formula, space group, functional, cell volume V [Å³], number of atoms in the cell, volume per atom [Å³]
trigonal Mg₂Cd₄SeTe₅, P3m1, PET-MAD-S 1.6 (machine-learned potential), 402.7, 12, 33.56